orthorhombic sodium aluminate (NaAlO2) in Pna2_1, #33, (100) surface
functional: r²SCAN+rVV10
remark: about 0.5 eV less on a face of like energy
surface semilocal electron affinity: 1.81 eV
surface semilocal ionisation energy: 6.42 eV

RuAl (110) on top of orthorhombic perovskite-type LaScO3 (100)
functional: r²SCAN+rVV10 with HSE06 band edges
electron barrier: 1.66 eV

La2ZnTi2O8 in P-4m2
functional: r²SCAN
rms displacement along one axis at 298 K (La): 0.070 Å
rms displacement along one axis at 298 K (Zn): 0.091 Å
rms displacement along one axis at 298 K (Ti): 0.067 Å
rms displacement along one axis at 298 K (O): 0.088 Å

Fe3Ir13 in Im-3m
functional: r²SCAN, from the Fermi surface
mean plasma frequency: 4.54 eV

orthorhombic K2PtSb2 in Cmcm, #63
functional: optPBE-vdW
remark: without LO-TO splitting
top optical phonon: 196 cm-1

ScZrN2 in P4/mmm
functional: PBEsol
energy of formation: -2.05 eV/atom

Sr4Ta2O9 in P63/m
functional: r²SCAN
electron Frohlich coupling: 4.51
electron polaron binding: 218 meV
mean longitudinal polar phonon: 46 meV

Al0.8125Ga0.1875As0.875P0.125/In0.0625Al0.9375As on GaAs(001)
functional: HSE06 + SOC
electron barrier from the first layer into the second: -0.035 eV
hole barrier from the first layer into the second: -0.010 eV
computed first layer's gap: 1.968 eV
computed second layer's gap: 1.923 eV

rhombohedral CsBiSeS in R3m, #160
functional: r²SCAN shifted to the HSE06 gap + SOC
refractive index at 589 nm (across c): 3.96
refractive index at 589 nm (along c): 3.22

VPd9Cu2 in P4/mmm
functional: r²SCAN
mean Bader basin volume (V): 9.9 Å³
mean Bader basin volume (Pd): 15.4 Å³
mean Bader basin volume (Cu): 11.3 Å³

Sr6CaZr(BO3)6 in R-3, Al on Zr's site
functional: r²SCAN with HSE06 band edges
remark: further charges may be stable
emission width at 300 K (electron capture at charge 0): 0.82 eV

Zn2InGa5 in Immm
functional: r²SCAN
remark: metallic, and in good metals electrons carry most of the heat
bulk over shear modulus: 4.92
longitudinal sound speed: 3.27 km/s
transverse sound speed: 1.31 km/s
mean sound speed: 1.48 km/s
Debye temperature: 167 K
minimum lattice thermal conductivity: 0.47 W/(m K)